DFT results

| compound | symmetry | method | lowest phonon among the waves that double the cell (negative if imaginary) by r2SCAN [cm⁻¹] | highest phonon at Γ without the LO shift by r2SCAN [cm⁻¹] | lowest optical phonon at Γ (negative if imaginary) by r2SCAN [cm⁻¹] | mean phonon frequency by r2SCAN [cm⁻¹] | zero-point energy by r2SCAN [meV per atom] | ratio of the lowest phonon gap's upper edge to its lower (1 if there is no gap) by r2SCAN |
|---|---|---|---|---|---|---|---|---|
| Sc₃Ag₄Zn₂ | Cccm | r2SCAN+rVV10, harmonic | 26 | 267 | 56 | 136 | 25.2 | 1 |